* BaSc2F8 (C2/m): r²SCAN DOS effective mass m<sub>d</sub>* of the conduction band 11 m_0, effective density of states at the conduction band edge at room temperature 9.7e+20 cm⁻³, energy separation to the next conduction band 0.02 eV, valence-band hole effective mass 16 m_0, m*<sub>DOS</sub>,h 17 m_0, effective density of states for holes at room temperature 1.8e+21 cm⁻³
* monoclinic MgV<sub>3</sub>O(PO<sub>4</sub>)<sub>3</sub> (P2<sub>1</sub>): r2SCAN+U DOS effective mass m<sub>d</sub>* of the conduction band 5.7 m_0, effective density of states at the conduction band edge at room temperature 3.4e+20 cm⁻³, energy offset of the next same-spin conduction band 0.25 eV, E<sub>CBM</sub>(opposite spin) − E<sub>CBM</sub> 1.57 eV, valence-band hole effective mass 13 m_0, m*<sub>DOS</sub>,h 6.3 m_0
* hexagonal K<sub>3</sub>IrO<sub>3</sub> (P6<sub>3</sub>/mmc): r²SCAN DOS effective mass m<sub>d</sub>* of the conduction band 9.3 m_0, effective density of states at the conduction band edge at room temperature 7.1e+20 cm⁻³, energy separation to the next conduction band 0.22 eV, valence-band hole effective mass 7.9 m_0, m*<sub>DOS</sub>,h 10 m_0, effective density of states for holes at room temperature 8.5e+20 cm⁻³
* Cs2MoI4Cl2 (P-1): r2SCAN+U+rVV10 DOS effective mass m<sub>d</sub>* of the conduction band 1.4 m_0, effective density of states at the conduction band edge at room temperature 4e+19 cm⁻³, energy offset of the next same-spin conduction band 2.07 eV, E<sub>CBM</sub>(opposite spin) − E<sub>CBM</sub> 2.99 eV, valence-band hole effective mass 1.5 m_0, m*<sub>DOS</sub>,h 3.7 m_0
* triclinic C<sub>16</sub>H<sub>16</sub>N<sub>4</sub>O<sub>4</sub> (P-1): r2SCAN+rVV10 DOS effective mass m<sub>d</sub>* of the conduction band 4.7 m_0, effective density of states at the conduction band edge at room temperature 2.6e+20 cm⁻³, energy separation to the next conduction band 0.83 eV, valence-band hole effective mass 5.7 m_0, m*<sub>DOS</sub>,h 7.1 m_0, effective density of states for holes at room temperature 4.7e+20 cm⁻³
* trigonal Dy<sub>2</sub>GeBr<sub>2</sub> (P-3m1): r2SCAN+rVV10 DOS effective mass m<sub>d</sub>* of the conduction band 1.0 m_0, effective density of states at the conduction band edge at room temperature 2.6e+19 cm⁻³, energy separation to the next conduction band 2.51 eV, valence-band hole effective mass 1.0 m_0, m*<sub>DOS</sub>,h 2.3 m_0, effective density of states for holes at room temperature 8.9e+19 cm⁻³
* monoclinic AmMo(PO<sub>4</sub>)<sub>2</sub> (C2/m): r2SCAN+U DOS effective mass m<sub>d</sub>* of the conduction band 31 m_0, effective density of states at the conduction band edge at room temperature 4.4e+21 cm⁻³, energy offset of the next same-spin conduction band 2.47 eV, valence-band hole effective mass 11 m_0, m*<sub>DOS</sub>,h 8.9 m_0, effective density of states for holes at room temperature 6.7e+20 cm⁻³
* tetragonal Al<sub>2</sub>CO (I-42d): r²SCAN DOS effective mass m<sub>d</sub>* of the conduction band 0.61 m_0, effective density of states at the conduction band edge at room temperature 1.2e+19 cm⁻³, energy separation to the next conduction band 0.00 eV, valence-band hole effective mass 1.5 m_0, m*<sub>DOS</sub>,h 3.8 m_0, effective density of states for holes at room temperature 1.9e+20 cm⁻³
* Rb2RaBr4 (I-42d): r2SCAN+rVV10 DOS effective mass m<sub>d</sub>* of the conduction band 0.32 m_0, effective density of states at the conduction band edge at room temperature 4.4e+18 cm⁻³, energy separation to the next conduction band 0.78 eV, valence-band hole effective mass 4.5 m_0, m*<sub>DOS</sub>,h 8.8 m_0, effective density of states for holes at room temperature 6.6e+20 cm⁻³
* hexagonal CsAcO<sub>2</sub> (P6<sub>3</sub>/mmc): r²SCAN DOS effective mass m<sub>d</sub>* of the conduction band 1.3 m_0, effective density of states at the conduction band edge at room temperature 3.8e+19 cm⁻³, energy separation to the next conduction band 0.43 eV, valence-band hole effective mass 3.1 m_0, m*<sub>DOS</sub>,h 7.8 m_0, effective density of states for holes at room temperature 5.4e+20 cm⁻³
* hexagonal K<sub>3</sub>LuSi<sub>2</sub>O<sub>7</sub> (P6<sub>3</sub>/mmc): r²SCAN DOS effective mass m<sub>d</sub>* of the conduction band 0.60 m_0, effective density of states at the conduction band edge at room temperature 1.2e+19 cm⁻³, energy separation to the next conduction band 0.46 eV, valence-band hole effective mass 2.7 m_0, m*<sub>DOS</sub>,h 4.3 m_0, effective density of states for holes at room temperature 2.3e+20 cm⁻³
* CuRhSe2 (P21/m): r²SCAN DOS effective mass m<sub>d</sub>* of the conduction band 0.75 m_0, effective density of states at the conduction band edge at room temperature 1.6e+19 cm⁻³, energy separation to the next conduction band 0.75 eV, valence-band hole effective mass 1.7 m_0, m*<sub>DOS</sub>,h 4.3 m_0, effective density of states for holes at room temperature 2.3e+20 cm⁻³
* triclinic C<sub>2</sub>H<sub>9</sub>N<sub>4</sub>NaO<sub>3</sub>S (P-1): r2SCAN+rVV10 DOS effective mass m<sub>d</sub>* of the conduction band 8.2 m_0, effective density of states at the conduction band edge at room temperature 5.9e+20 cm⁻³, energy separation to the next conduction band 0.25 eV, valence-band hole effective mass 6.5 m_0, m*<sub>DOS</sub>,h 13 m_0, effective density of states for holes at room temperature 1.2e+21 cm⁻³
* C13H9ClOS (P21): r2SCAN+rVV10 DOS effective mass m<sub>d</sub>* of the conduction band 2.3 m_0, effective density of states at the conduction band edge at room temperature 8.5e+19 cm⁻³, energy separation to the next conduction band 0.08 eV, valence-band hole effective mass 3.6 m_0, m*<sub>DOS</sub>,h 6.7 m_0, effective density of states for holes at room temperature 4.3e+20 cm⁻³
* monoclinic AgCrO<sub>2</sub>F<sub>2</sub> (P2<sub>1</sub>/m): r2SCAN+U DOS effective mass m<sub>d</sub>* of the conduction band 7.7 m_0, effective density of states at the conduction band edge at room temperature 5.4e+20 cm⁻³, energy offset of the next same-spin conduction band 0.08 eV, valence-band hole effective mass 4.6 m_0, m*<sub>DOS</sub>,h 8.3 m_0, effective density of states for holes at room temperature 5.9e+20 cm⁻³
* monoclinic Bi<sub>4</sub>Sb<sub>2</sub>S<sub>9</sub> (C2/c): r2SCAN+rVV10 DOS effective mass m<sub>d</sub>* of the conduction band 0.59 m_0, effective density of states at the conduction band edge at room temperature 1.1e+19 cm⁻³, energy separation to the next conduction band 0.05 eV, valence-band hole effective mass 1.2 m_0, m*<sub>DOS</sub>,h 1.8 m_0, effective density of states for holes at room temperature 6.1e+19 cm⁻³